First-principles data

VRhIr$_{2}$ (Ama2) by r²SCAN => imaginary dielectric function ε$_{2}$ (interband only) at 3 eV 34, imaginary dielectric function ε$_{2}$ (interband only) at 5 eV 9.7
Bi$_{2}$MgHfO$_{6}$ (R3) by r²SCAN => maximum TSM electromechanical coupling k² 62.3 %, maximum effective transverse piezoelectric coefficient e$_{31}$,f 6.49 C/m², maximum energy harvesting figure of merit 60.4 GPa
HfCuAl$_{5}$ (P4/mmm) by r²SCAN => DOS at E$_{F}$ with SOC 0.45 per eV per atom, cohesion energy calculated with SO coupling 4.23 eV atom⁻¹
K2SnGeBr6 (R3) by r²SCAN (remark: doubtful: this method may have relaxed the cell to another structure than the given one) => m$_{h}$* (harmonic average over directions) 0.481 m₀
PtSSe/MoTe$_{2}$ vdW heterojunction by HSE06 with r²SCAN's spin-orbit shift => theoretical band gap of MoTe$_{2}$ 1.37 eV, theoretical band gap of PtSSe 2.11 eV
Sr(NO$_{3}$)$_{2}$ (Pa-3), vacant O site by r²SCAN with HSE06 band edges => unpaired electron count at charge +1 1, unpaired electron count at charge 0 0.00
AcAlO3 (Pm-3m), start: r²SCAN by GW (G0W0 from r²SCAN) => theoretical bandgap energy 6.26 eV
Gd4SnSe3 (I4/mmm) by HSE06 => calculated density 7.75 g/cm^3, energy relative to competing phases -3 meV/atom
Ni(111)–rhombohedral trifluoride-type AlF$_{3}$(10−10) interface by r²SCAN+rVV10 with HSE06 band edges => Schottky barrier Φ$_{n}$ 2.80 eV
ZrSnSeS$_{3}$ (Pmn2$_{1}$) by r²SCAN+rVV10 => stiffness matrix element C$_{11}$ 135 GPa, stiffness matrix element C$_{12}$ 29.5 GPa, stiffness matrix element C$_{13}$ 11.7 GPa, stiffness matrix element C$_{22}$ 102 GPa, stiffness matrix element C$_{23}$ 12.9 GPa, stiffness matrix element C$_{33}$ 29.0 GPa
La$_{2}$FeCo$_{3}$ (Cm) by r²SCAN => average net Bader charge per La atom 1.04 e, average net Bader charge per Fe atom -0.23 e, average net Bader charge per Co atom -0.62 e
Pnma CaH2(011) on R-3m LaCuO2(01-12) by r²SCAN+rVV10 => work of separation 1.11 J/m², shortest nearest-neighbor distance across the interface 2.29 Å, interface dipole 0.500 eV
CaAu$_{2}$AgZn$_{2}$ (P-3m1) by PBEsol => ρλ along the c-axis 19.15 10⁻¹⁶ Ω m²
YSc$_{2}$Ni$_{4}$Si$_{4}$ (Immm) by r²SCAN => Y 4d electron count per atom (filled states) 2.4, Y 4d-band center vs. E$_{F}$ (occupied states) -2.78 eV, Sc 3d electron count per atom (filled states) 2.0, Sc 3d-band center vs. E$_{F}$ (occupied states) -2.39 eV, Ni 3d electron count per atom (filled states) 8.8, Ni 3d-band center vs. E$_{F}$ (occupied states) -2.22 eV
ZnNiAu$_{2}$O$_{6}$ (C2/c) by r²SCAN+U => DOS at E$_{F}$ with SOC 0.45 per eV per atom
ordered Cs$_{0.5}$K$_{0.5}$GaBr$_{4}$ (R-3) by r²SCAN+rVV10 shifted to the HSE06 gap => static refractive index n(0) 1.76, electronic dielectric constant 3.09, optical constant n at 589 nm 1.79, long-wavelength Δn 0.007, Δn at 589 nm 0.009, ν$_{d}$ 32
Fe$_{2}$SnBr$_{6}$Cl$_{2}$ (P-3) by r²SCAN+U+rVV10 => electric field gradient V$_{zz}$ at Fe -4.92 ×10²¹ V/m², η$_{Q}$(Fe) 0.00, electric field gradient V$_{zz}$ at Sn -0.45 ×10²¹ V/m², η$_{Q}$(Sn) 0.00, electric field gradient V$_{zz}$ at Br 23.2 ×10²¹ V/m², η$_{Q}$(Br) 0.68
Ga2Se2Te (R3m) by r²SCAN+rVV10 (remark: without LO-TO splitting) => highest-frequency Γ mode without LO–TO splitting 233 cm^-1
YSc$_{11}$ (P6/mmm) by r²SCAN => mean Bader basin volume V$_{Bader}$ of Y 32.8 Å³, mean Bader basin volume V$_{Bader}$ of Sc 25.3 Å³
Tl3GdBr6 (C2, No. 5) by r²SCAN+rVV10 => E$_{hull}$ 73 meV/atom, atomisation energy per atom 3.40 eV atom⁻¹, calculated density 5.46 g/cm^3, formation energy with SOC -1.328 eV atom⁻¹
delafossite YCuO$_{2}$ (R-3m), at 600 K by r²SCAN => phonon frequency at which cumulative κ$_{lat}$ reaches 50% of the total 56 cm^-1, phonon frequency at which cumulative κ$_{lat}$ reaches 90% of the total 162 cm^-1
SnO$_{2}$(100) [P4$_{2}$/mnm] with a Te$_{3}$SeO$_{8}$(001) [P-1] overlayer by r²SCAN+rVV10 with HSE06 band edges => valence band offset of Te$_{3}$SeO$_{8}$ with respect to SnO$_{2}$ 1.02 eV, conduction band offset of Te$_{3}$SeO$_{8}$ with respect to SnO$_{2}$ 2.08 eV
LaTaSn (P4/nmm) by r²SCAN => stiffness matrix element C$_{11}$ 113 GPa, stiffness matrix element C$_{12}$ 87.1 GPa, stiffness matrix element C$_{13}$ 49.1 GPa, stiffness matrix element C$_{33}$ 123 GPa, stiffness matrix element C$_{44}$ 46.3 GPa, stiffness matrix element C$_{66}$ 78.9 GPa
SrSnTeO$_{6}$ (P312), O-site F by r²SCAN with HSE06 band edges => zero-phonon energy for hole capture at a centre of charge 0 3.48 eV, reorganization energy for hole capture by the q = 0 defect 1.68 eV, average phonon energy for hole capture in charge state 0 55 meV, Huang–Rhys factor (lower bound) for hole capture in the 0 charge state 30.4, classical energy barrier for hole capture by multiphonon emission at charge 0 0.48 eV, PL peak position for radiative hole capture by the 0 charge state 1.80 eV